At the HSE06 level, Mg on Zr's site next to interstitial H in monoclinic ZrO2 (space group P21/c) (remark: the host may rearrange around Mg_Zr–H_i(+1)) shows a total magnetisation (charge state +1) of 0 μB.
According to HSE06, N-site As neighboring an interstitial F atom in GaN (remark: the host may rearrange around As_N–F_i(+1); As_N–F_i can rearrange into a lower defect) has a total magnetisation (charge state +1) of 0 μB.
According to HSE06, Hf-site In neighboring Hf-site Si in monoclinic HfO2 (space group P2_1/c) (remark: some electrons of In_Hf–Si_Hf(-2) may be the host's own) has a total magnetisation (charge state -2) of 1 μB.
According to HSE06, Ti-site Mg neighboring O-site N in anatase TiO2 (space group I4_1/amd) has a total magnetisation (charge state +2) of 1 μB, a total magnetisation (charge state 0) of 1 μB and a total magnetisation (charge state -3) of 0 μB.
According to HSE06, an interstitial F atom neighboring an interstitial H atom in Ge has a total magnetisation (charge state 0) of 0 μB.
According to HSE06, N on O's site next to N on O's site in cubic Sc2O3 (space group Ia-3) has a total magnetisation (charge state +3) of 1 μB, a total magnetisation (charge state +2) of 2 μB, a total magnetisation (charge state +1) of 1 μB and a total magnetisation (charge state -2) of 0 μB.
At the HSE06 level, W-site Mo neighboring Se-site N in 2H-WSe2 shows a total magnetisation (charge state 0) of 1 μB and a total magnetisation (charge state -1) of 0 μB.
According to HSE06, Mg on Si's site next to Mg on Si's site in beta-Si3N4 (space group P63/m) (remark: the host may rearrange around Mg_Si–Mg_Si(+1); a lower state of Mg_Si–Mg_Si(+1) may be missing) has a total magnetisation (charge state +1) of 3 μB.
According to HSE06, substitutional B neighboring substitutional Se in Si has a total magnetisation (charge state +1) of 0 μB and a total magnetisation (charge state 0) of 1 μB.
At the HSE06 level, Zn-site Li neighboring Zn-site Na in ZnO shows a total magnetisation (charge state -1) of 1 μB and a total magnetisation (charge state -2) of 0 μB.
At the HSE06 level, interstitial H in zinc-blende ZnSe (space group F-43m) shows a total magnetisation (charge state +1) of 0 μB and a total magnetisation (charge state -1) of 0 μB.
At the HSE06 level, Hf on Si's site next to S on O's site in α-quartz SiO2 (space group P3221) shows a total magnetisation (charge state +1) of 1 μB and a total magnetisation (charge state 0) of 0 μB.
At the HSE06 level, Al on Ga's site next to interstitial H in InGaZnO4 (space group P2/m) (an ordered alloy) shows a total magnetisation (charge state +1) of 0 μB.
At the HSE06 level, In-site Ga neighboring In-site Zn in bixbyite In2O3 (space group Ia-3) (remark: the host may rearrange around Ga_In–Zn_In(+1)) shows a total magnetisation (charge state +1) of 2 μB.
According to HSE06, Ca on Al's site next to a vacancy of Al in wurtzite AlN (space group P63mc) (remark: the host may rearrange around Ca_Al–v_Al(-1); Ca_Al–v_Al can rearrange into a lower defect) has a total magnetisation (charge state -1) of 1 μB.